Computed values

Crystal & Symmetry & Functional & Result \\
\hline
SiB3 & Imma & r2SCAN meta-GGA & directionally averaged linear thermal expansion coefficient αL at 1000 K 6.8 ×10⁻⁶ K⁻¹; directionally averaged linear thermal expansion coefficient αL at 1300 K 7.0 ×10⁻⁶ K⁻¹ \\
Mn5B3 & I4/mcm & r2SCAN meta-GGA & directionally averaged linear thermal expansion coefficient αL at 100 K 3.6 ×10⁻⁶ K⁻¹; directionally averaged linear thermal expansion coefficient αL at 200 K 7.9 ×10⁻⁶ K⁻¹; directionally averaged linear thermal expansion coefficient αL at 300 K 10.1 ×10⁻⁶ K⁻¹; directionally averaged linear thermal expansion coefficient αL at 400 K 11.1 ×10⁻⁶ K⁻¹; directionally averaged linear thermal expansion coefficient αL at 500 K 11.8 ×10⁻⁶ K⁻¹; directionally averaged linear thermal expansion coefficient αL at 700 K 12.4 ×10⁻⁶ K⁻¹ \\
Cu2FeSiS4 & Pmn21 & r2SCAN meta-GGA & directionally averaged linear thermal expansion coefficient αL at 100 K 3.5 ×10⁻⁶ K⁻¹; directionally averaged linear thermal expansion coefficient αL at 200 K 7.2 ×10⁻⁶ K⁻¹; directionally averaged linear thermal expansion coefficient αL at 300 K 8.6 ×10⁻⁶ K⁻¹; directionally averaged linear thermal expansion coefficient αL at 400 K 9.2 ×10⁻⁶ K⁻¹; directionally averaged linear thermal expansion coefficient αL at 500 K 9.6 ×10⁻⁶ K⁻¹; directionally averaged linear thermal expansion coefficient αL at 700 K 9.8 ×10⁻⁶ K⁻¹ \\
CuLa₄O₇ & C2/m & r2SCAN meta-GGA & directionally averaged linear thermal expansion coefficient αL at 100 K 6.8 ×10⁻⁶ K⁻¹; directionally averaged linear thermal expansion coefficient αL at 200 K 10.5 ×10⁻⁶ K⁻¹; directionally averaged linear thermal expansion coefficient αL at 300 K 11.8 ×10⁻⁶ K⁻¹; directionally averaged linear thermal expansion coefficient αL at 400 K 12.4 ×10⁻⁶ K⁻¹; directionally averaged linear thermal expansion coefficient αL at 500 K 12.7 ×10⁻⁶ K⁻¹; directionally averaged linear thermal expansion coefficient αL at 700 K 13.0 ×10⁻⁶ K⁻¹ \\
Ge₆HfMn₆ & P6/mmm & r2SCAN meta-GGA & directionally averaged linear thermal expansion coefficient αL at 100 K 7.2 ×10⁻⁶ K⁻¹; directionally averaged linear thermal expansion coefficient αL at 200 K 11.1 ×10⁻⁶ K⁻¹; directionally averaged linear thermal expansion coefficient αL at 300 K 12.2 ×10⁻⁶ K⁻¹; directionally averaged linear thermal expansion coefficient αL at 400 K 12.7 ×10⁻⁶ K⁻¹; directionally averaged linear thermal expansion coefficient αL at 500 K 13.0 ×10⁻⁶ K⁻¹; directionally averaged linear thermal expansion coefficient αL at 700 K 13.4 ×10⁻⁶ K⁻¹ \\
Mg₃Nb₆O₁₁ & P3̄m1 & r2SCAN meta-GGA & directionally averaged linear thermal expansion coefficient αL at 100 K 1.1 ×10⁻⁶ K⁻¹; directionally averaged linear thermal expansion coefficient αL at 200 K 3.7 ×10⁻⁶ K⁻¹; directionally averaged linear thermal expansion coefficient αL at 300 K 5.3 ×10⁻⁶ K⁻¹; directionally averaged linear thermal expansion coefficient αL at 400 K 6.0 ×10⁻⁶ K⁻¹; directionally averaged linear thermal expansion coefficient αL at 500 K 6.5 ×10⁻⁶ K⁻¹; directionally averaged linear thermal expansion coefficient αL at 700 K 6.9 ×10⁻⁶ K⁻¹ \\
La₂O₇Sn₂ pyrochlore & - & r2SCAN meta-GGA & directionally averaged linear thermal expansion coefficient αL at 1000 K 8.5 ×10⁻⁶ K⁻¹; directionally averaged linear thermal expansion coefficient αL at 1300 K 8.6 ×10⁻⁶ K⁻¹ \\
Al₃Mn₂ & P4₁32 & r2SCAN meta-GGA & directionally averaged linear thermal expansion coefficient αL at 100 K 8.4 ×10⁻⁶ K⁻¹; directionally averaged linear thermal expansion coefficient αL at 200 K 14.8 ×10⁻⁶ K⁻¹; directionally averaged linear thermal expansion coefficient αL at 300 K 16.9 ×10⁻⁶ K⁻¹; directionally averaged linear thermal expansion coefficient αL at 400 K 17.8 ×10⁻⁶ K⁻¹; directionally averaged linear thermal expansion coefficient αL at 500 K 18.2 ×10⁻⁶ K⁻¹; directionally averaged linear thermal expansion coefficient αL at 700 K 18.6 ×10⁻⁶ K⁻¹ \\
CuAlSeS & Cc & r2SCAN meta-GGA & directionally averaged linear thermal expansion coefficient αL at 100 K 4.1 ×10⁻⁶ K⁻¹; directionally averaged linear thermal expansion coefficient αL at 200 K 7.4 ×10⁻⁶ K⁻¹; directionally averaged linear thermal expansion coefficient αL at 300 K 8.7 ×10⁻⁶ K⁻¹; directionally averaged linear thermal expansion coefficient αL at 400 K 9.2 ×10⁻⁶ K⁻¹; directionally averaged linear thermal expansion coefficient αL at 500 K 9.4 ×10⁻⁶ K⁻¹; directionally averaged linear thermal expansion coefficient αL at 700 K 9.7 ×10⁻⁶ K⁻¹ \\